Within SCAN+rVV10, Ba2SeTe (010) (Pmmn) (6.8 Å film) is found to have an E_vac − E_CBM of 2.18 eV.
A15 V3Co (at 300 K) was studied in DFT-r2SCAN, where its frequency at 50% cumulative lattice thermal conductivity equals 175 cm^-1 and its frequency at 90% cumulative lattice thermal conductivity equals 265 cm^-1.
Ge7S2SeTe4 (R3m) was studied in DFT-PBEsol, where its frequency of the lowest Γ-point optical mode (negative values denote imaginary frequencies) equals 24.78 cm^-1.
Within DFT-r2SCAN, Mg2Pt3Ge (P63/mmc) is found to have an interband ε_2 at 0.5 eV of 41, an interband ε_2 at 0.75 eV of 34, an interband ε_2 at 1 eV of 34, an interband ε_2 at 1.25 eV of 31, an interband ε_2 at 1.5 eV of 32 and an interband ε_2 at 2 eV of 18.
Rb2ZnCo3F12 (P-1) was studied in r2SCAN+U, where its n-type DOS effective mass equals 19 m_e, its conduction-band effective DOS at 300 K equals 2e+21 cm⁻³, its ΔE to next CB (same spin) equals 0.06 eV, its separation between the spin-up and spin-down conduction band minima equals 0.01 eV, its hole effective mass equals 18 m_e and its valence-band density-of-states effective mass equals 6.6 m_e.
R-3c Al2O3(01-12) on Pbcn MgNb2O6(010) was studied in r2SCAN+rVV10, where its work of separation equals 2.38 J m-2, its d_min (film–substrate) equals 1.86 Å and its interfacial dipole energy equals 0.361 eV.
Within DFT-HSE06, CdNi2Br6 (P-31m) is found to have a maximum atom-resolved spin moment of 1.638 Bohr magnetons.
RuRhPt2 (Cm) was studied in DFT-r2SCAN, where its distance between the nearest ruthenium and rhodium atoms equals 2.66 Å, its distance between the nearest rhodium and platinum atoms equals 2.68 Å and its distance between the nearest ruthenium and platinum atoms equals 2.70 Å.
Within DFT-r2SCAN, V4MoSn (P4/mmm) is found to have a V 3d PDOS at E_F (states/eV/V atom) of 0.68, a Mo 4d PDOS at E_F (states/eV/Mo atom) of 0.26, a Sn 5s PDOS at E_F (states/eV/Sn atom) of 0.058 and a Sn 5p PDOS at E_F (states/eV/Sn atom) of 0.13.
Within GAM, the (010) surface of Pb3S2Se (C2/c) (12.7 Å film) (remark: doubtful: it includes the strain energy of another functional's geometry) is found to have a surface energy per unit area of 0.17 J m-2.
Ba4PdCu3 (Pmm2) was studied in DFT-r2SCAN, where its interband ε_2 at 0.5 eV equals 28, its interband ε_2 at 0.75 eV equals 20, its interband ε_2 at 1 eV equals 21, its interband ε_2 at 1.25 eV equals 19, its interband ε_2 at 1.5 eV equals 18 and its interband ε_2 at 2 eV equals 10.
Within DFT-r2SCAN, Ca2ZnAsP (Cmc21) is found to have a bandgap pressure coefficient α_P of -18.5 meV/GPa, a calculated slope of E_g versus the natural logarithm of volume of 1.02 eV and a bulk modulus (K) of 55.1 GPa.
Cu2CdO4 (I41/a) was studied in HSE06 + SOC, where its n_i(900 K) equals 8.5e+15 cm⁻³.
Ti4InC3 (P63/mmc) was studied in DFT-r2SCAN, where its ρλ along the worst axis equals 57.6 ×10⁻¹⁶ Ω m².
Within r2SCAN+U+rVV10, RbVCl5 (Imm2) is found to have a total magnetic moment per atom of 0.14 μB/atom.
Within DFT-r2SCAN, AlB3N4 (P-43m) (-1.5% uniaxial strain along [111]) is found to have a frequency of the lowest Γ-point optical mode (negative values denote imaginary frequencies) of 471.4 cm^-1, an average κ_L at 300 K of 142.5 W/(m K), a κ_lat ⊥ c at 300 K of 137.1 W/(m K), a lattice thermal conductivity κ_L along c at 300 K of 153.3 W/(m K) and an orientation-averaged phonon thermal conductivity at 300 K for isotopically pure material of 150.9 W/(m K).
Within DFT-r2SCAN, MgV2Rh9 (P4/mmm) is found to have a density of electronic states at ε_F of 0.81 per eV per atom.
Within r2SCAN+U, Ba2NbWO6 (Fm-3m) is found to have a K_0 of 171 GPa.
Within DFT-HSE06, CuRuF7 (Imma) is found to have a calculated electronic band gap of 3.06 eV.
Within r2SCAN+rVV10 shifted to the HSE06 gap, C12H12N2O4S2 (C2/c) is found to have an index of refraction at 589 nm along a principal axis tilted 28° from a of 1.60, a refractive index at 589 nm at 35° to the c axis of 1.93 and a refractive index for 589 nm light polarised parallel to the b-axis of 2.08.
Within r2SCAN+rVV10, CaLaCuSe3 (Cmcm) is found to have a main component V_zz of the EFG tensor at Ca of -1.72 ×10²¹ V/m², an EFG asymmetry parameter η at the Ca site of 0.27, a magnitude of C_Q(Ca) of 1.70 MHz, a highest-frequency Ca NQR line of 0.361 MHz, a main component V_zz of the EFG tensor at La of 3.55 ×10²¹ V/m² and an EFG asymmetry parameter η at the La site of 0.54.
Within DFT-r2SCAN, V4GaC2P (P-6m2) is found to have a distance between the nearest vanadium and carbon atoms of 2.01 Å, a distance between the nearest vanadium and phosphorus atoms of 2.39 Å and a distance between the nearest vanadium and gallium atoms of 2.70 Å.
CsSmCdTe3 (Cmcm) (at 300 K) was studied in r2SCAN+rVV10, where its lattice contribution to the thermal conductivity along a within one grain of size 100 nm equals 1.2 W/(m K), its lattice thermal conductivity κ_L of an individual 100 nm crystallite along the b axis equals 0.34 W/(m K) and its lattice contribution to the thermal conductivity along c within one grain of size 100 nm equals 0.82 W/(m K).
Within DFT-PBEsol, V3Rh2Pt (P4/mmm) is found to have an E_form of -0.44 eV atom⁻¹.
AgNiF4 (P21/c) (spins up-down-up-down) was studied in PBEsol+U, where its total magnetic moment per atom equals 0.00 μB/atom.
Within DFT (LDA), MgMn3Se3Te (P3m1) (remark: not the ground state) is found to have a total magnetic moment per atom of 1.83 μB/atom.
TiV2 (I4/mmm) was studied in DFT-r2SCAN, where its ħω_p equals 3.80 eV, its r.m.s. Fermi speed equals 2.89 ×10⁵ m/s, its ρ_0λ product equals 10.8 ×10⁻¹⁶ Ω m², its min. plasma freq. equals 3.29 eV, its maximum Drude plasma frequency equals 4.03 eV and its figure of merit ρλ along the optimal transport axis equals 9.53 ×10⁻¹⁶ Ω m².
ZrTi4Co (C2/m) was studied in DFT-r2SCAN, where its cell volume per atom equals 16.9 Å3/atom.
Within DFT-r2SCAN, InGa3Al2N6 (C222) is found to have an a-axis length of 4.541 Å, a length of lattice vector b of 13.62 Å, a c-axis length of 4.540 Å, a ρ of 5.463 g/cc and an average distance from each atom to its closest neighbor of 1.935 Å.
Ir2In3 (P-3m1) was studied in PET-OMAD-S (machine-learned potential), where its Hill shear modulus equals 51.57 GPa, its Young's modulus (Voigt–Reuss–Hill average) equals 137.9 GPa, its C11 equals 207.8 GPa, its C12 equals 114.6 GPa, its C13 equals 92.65 GPa and its C33 equals 254.9 GPa.
Mg3Rh4Si (R-3m) was studied in DFT-r2SCAN, where its K_0 equals 158 GPa.
Within DFT-r2SCAN, BaAg2SiSe3S (P1) (remark: signs depend on the cell's orientation) is found to have a frequency-doubling coefficient d33 of 1.05 pm/V, a frequency-doubling coefficient d16 of -0.99 pm/V, a frequency-doubling coefficient d32 of 0.74 pm/V and a frequency-doubling coefficient d14 of -0.03 pm/V.